Computed values

Task: estimate the r²SCAN result for the Mn-Cu compound MnCu3 (P63/mmc, #194).
Answer: bulk elastic modulus 136 GPa

Q: What does r²SCAN give for Ca3PuO6 (calcium plutonium oxide) (R-3, #148)?
A: The net magnetization is 0.20 Bohr magnetons per atom.

Task: estimate the r²SCAN result for the 121Sb Mössbauer spectrum of Sr2Sb2O2Se3 (C2/m).
Answer: Sb Mössbauer isomer shift with respect to InSb -5.38 mm/s, eQV_zz(Sb) 9.78 mm/s, V_zz(Sb) -22.3 ×10²¹ V/m² and electric field gradient asymmetry η at the antimony nucleus 0.07

Task: estimate the PBEsol+DMFT result for the Ti-Pt-Al compound TiPt2Al (P4/mmm, #123).
Answer: largest local d moment surviving at long times in the paramagnet 0.284 Bohr magnetons, largest equal-time local magnetic moment of any d shell 1.640 Bohr magnetons and QP mass enhancement 1.175

Q: What does r2SCAN+rVV10 give for TiSnSe3 (titanium tin selenide) (Pnma, #62)?
A: The number of 3d electrons per titanium atom in filled states is 2.6, the occupied Ti 3d band centre relative to the VBM is -2.92 eV, the number of 5s electrons per tin atom in filled states is 1.8, the occupied Sn 5s band centre relative to the VBM is -5.85 eV, the number of 5p electrons per tin atom in filled states is 1.8 and the number of 4p electrons per selenium atom in filled states is 4.5.

Q: What does r²SCAN give for VNi14In (P4/mmm)?
A: The shortest Ni–Ni distance is 2.42 Å, the distance between the nearest nickel and indium atoms is 2.52 Å and the distance between the nearest vanadium and nickel atoms is 2.52 Å.

Task: estimate the r²SCAN result for the Cu-Zn-Ga compound Cu2ZnGa (Pmmn, #59).
Answer: bare conduction-electron plasma energy E_p 8.34 eV, smallest principal value of unscreened ħω_p 8.18 eV, lowest plasmon energy ħω_pl 14.56 eV, solar-weighted absorptance of an optically thick sample 27 %, daylight transmittance of a 10 nm film 20 % and hyperbolic bandwidth 0.00 eV

Task: estimate the r²SCAN result for Sc2HfNi4Ge2Si2 (Immm, #71).
Answer: elastic shear modulus 101 GPa, Young's modulus 250 GPa, Poisson coefficient 0.23, crystallographic density D_x 7.43 g/cm³, K 156 GPa and Ranganathan–Ostoja-Starzewski anisotropy index 0.06

Q: What does r2SCAN, from the Fermi surface give for the Gd-Cu-Al compound GdCu5Al7 (Imm2, #44)?
A: The average unscreened plasma frequency is 4.09 eV.

Task: estimate the r²SCAN result for SrNi4Ga2 (I4/mcm).
Answer: plasma frequency 3.22 eV, v_F,rms 2.56 ×10⁵ m/s, ρ_0λ product 14.3 ×10⁻¹⁶ Ω m², min. plasma freq. 2.59 eV, ω_p,max 4.20 eV and resistivity scaling figure of merit ρλ for the best axis 9.12 ×10⁻¹⁶ Ω m²

Q: What does r²SCAN give for the (131) facet of Nb5B6 (niobium boride) (Cmmm, #65)?
A: The E_vac − E_F is 4.23 eV.

Q: What does r²SCAN give for Sc6RuGe2 (P-62m)?
A: The Ge quadrupolar coupling constant C_Q (absolute value) is 9.32 MHz and the max. NQR freq. (Ge) is 1.55 MHz.

Q: What does r²SCAN give for ScWC2 (P63/mmc)?
A: The R(450 nm) is 45 %, the R(550 nm) is 33 %, the R(633 nm) is 39 % and the R(650 nm) is 40 %.

Q: What does HSE06 give for rhenium incorporated on the tantalum site in melt-quenched amorphous O0.7143Ta0.2857 (remark: this method missed its lab check; a learned potential made the glass)?
A: The standard deviation over sites of the vertical charge transition level above the VBM, charge -2 to -1 is 0.65 eV.

Task: estimate the PBEsol result for Cs2LaNdSe4 (cesium lanthanum neodymium selenide) (P2/m, #10).
Answer: f-electron excitation energy to the unoccupied bands in the Hubbard-I approximation 6.2 eV

Task: estimate the LDA result for SrSnS2 (P21/m).
Answer: theoretical band gap E_g 0.58 eV

Q: What does HSE06 give for the Ca-Li-In compound CaLiIn5 (P4/mmm, #123) (using the CaZnIn5 cell parameters)?
A: The theoretical band gap E_g is 0.00 eV.

Q: What does r²SCAN give for MgPd2Al2 (P-3m1)?
A: The partial DOS of Pd 4d states at E_F per eV and Pd atom is 0.15 and the partial DOS of Al 3p states at E_F per eV and Al atom is 0.49.

Task: estimate the BEEF-vdW result for UNiSb2 (uranium nickel antimonide) (P4/nmm, #129) (remark: not the ground state).
Answer: V/N 22.3 Å^3/atom

Q: What does MACE-MPA-0 (machine-learned potential) give for germanium incorporated on the indium sublattice in Mg-In compound Mg3In (P63/mmc, #194) (1-in-12 replacement)?
A: The substitution energy E_sub is 0.07 eV.

Q: What does r²SCAN give for Ca2CuZn2As3 (P63/mmc)?
A: The r2SCAN-calculated gap in the absence of spin-orbit effects is 0.37 eV.

Task: estimate the r²SCAN result for VNi5Ir6 (Immm).
Answer: net spin moment μ_S from a spin-orbit calculation 1.15 μB per formula unit

Task: estimate the r²SCAN result for Ba2Mg6PdGa (R-3m).
Answer: imaginary dielectric function ε_2 (interband only) at 0.5 eV 55, imaginary dielectric function ε_2 (interband only) at 0.75 eV 39, imaginary dielectric function ε_2 (interband only) at 1 eV 36, imaginary dielectric function ε_2 (interband only) at 1.25 eV 31, imaginary dielectric function ε_2 (interband only) at 1.5 eV 26 and imaginary dielectric function ε_2 (interband only) at 2 eV 21

Q: What does HSE06 give for substitutional Al on the Si site at the C54-TiSi2(311)/Si(111) interface (impurity sheet density 1.3×10¹⁴ cm⁻²) (remark: the contact is strongly strained; an idealized interface; the same calculation in r2SCAN failed its lab check)?
A: The relative energy when substituting for Si in the bulk-like region of Si (main interface site = 0) is 1.55 eV, the site energy when replacing a host atom in the third silicon atomic layer, with the main interface site taken as zero is 0.77 eV, the site energy w.r.t. the main interface site (substitutional, 1st Si atomic layer) is 0.00 eV and the energy difference between X_Si in bulk TiSi2 (C54) and the impurity at the main interface site (bulk minus interface) is 0.55 eV.

Task: estimate the r2SCAN with spin–orbit coupling result for InSb3S6 (P21/m, #11) (remark: The undoped crystal's own electrons and holes change the coefficient by 10 μV/K or more up to 10¹⁸ per cm³ at 900 K, and the second set's often at heavier doping and lower temperature too. Those values hang on the gap, and on giving electrons and holes the same relaxation time. r2SCAN usually makes a gap too narrow. HSE06 gives these bands a gap of 1.73 eV).
Answer: intrinsic carrier concentration n_i at T = 900 K 7.8e+16 per cm³

Q: What does r²SCAN give for Ca5Si2N6 (C2/m, #12)?
A: The theoretical direct gap E_g^dir is 2.94 eV.

Q: What does r2SCAN+SOC give for In3BAs4 (Pmm2, #25)?
A: The V/N is 24.2 Å^3/atom.

Task: estimate the r²SCAN result for the La-Au-Sn compound La3Au9Sn2 (Immm, #71).
Answer: R(450 nm) 49 %, R(550 nm) 61 %, R(633 nm) 65 % and R(650 nm) 66 %

Task: estimate the r²SCAN result for the In-Ga-Sn compound InGa3Sn2 (Cmcm, #63).
Answer: ρ × λ (worst axis) 12.9 ×10⁻¹⁶ Ω m²

Task: estimate the r²SCAN result for Ba2SrO3 (barium strontium oxide) (Immm, #71).
Answer: α_e 2.91, polaron binding energy for electrons 154 meV, electron effective mass including polaronic renormalisation 1.0 m0, hole polaron coupling constant (Froehlich alpha) 5.16, polaronic binding energy of a hole 283 meV and average energy of the polar longitudinal-optic modes 51 meV

Task: estimate the HSE06 result for nitrogen incorporated on the oxygen sublattice in anatase titania (remark: the host may rearrange around N_O(+7); N_O(+7) may not be converged; shallow levels aren't counted).
Answer: q_max (most positive stable charge) 7 e

Q: What does r²SCAN give for Sr3Ag2Fe2O5S2 (I4/mmm, #139)?
A: The electron effective mass m* is 22.00 m0.